Simulation summary

Task: estimate the r²SCAN+rVV10 result for C14H10CdN12S2 in P21/c.
Answer: hull distance 304 meV per atom, cohesive energy (E_coh) 4.92 eV per atom and mass per unit volume 1.96 g/cm^3

Q: What does r²SCAN give for monoclinic K2MgZrMo4O16 in C2/m?
A: The hull distance is 1 meV per atom, the cohesive energy (E_coh) is 5.68 eV per atom and the mass per unit volume is 3.34 g/cm^3.

Q: What does r²SCAN+U give for tetragonal Ca3Mn2Ge3O12 garnet?
A: The hull distance is 0.0 meV per atom and the mass per unit volume is 4.53 g/cm^3.
In the lab, Ca3Mn2Ge3O12 (garnet, Ia-3d) shows a density of 4.54 g/cm³ (X-ray density).

Task: estimate the r²SCAN+U result for KFe3(CO3)4 in C2.
Answer: hull distance 35 meV per atom and mass per unit volume 3.43 g/cm^3

Task: estimate the r²SCAN+U result for CrSbO5 in C2/c.
Answer: hull distance 120 meV per atom, mass per unit volume 4.35 g/cm^3 and ΔE_f with SOC -1.585 eV per atom

Task: estimate the r²SCAN+rVV10 result for monoclinic BiKrF7 in P21/c.
Answer: hull distance 0.0 meV per atom, cohesive energy (E_coh) 2.35 eV per atom, mass per unit volume 4.83 g/cm^3 and ΔE_f with SOC -1.320 eV per atom

Task: estimate the r²SCAN+rVV10 result for K2Ag2TiS4 in P42/mcm.
Answer: hull distance 0.0 meV per atom, cohesive energy (E_coh) 3.95 eV per atom and mass per unit volume 3.53 g/cm^3

Task: estimate the r²SCAN+rVV10 result for triclinic C21H14IN in P-1.
Answer: hull distance 247 meV per atom, cohesive energy (E_coh) 5.35 eV per atom, mass per unit volume 1.72 g/cm^3 and ΔE_f with SOC 0.080 eV per atom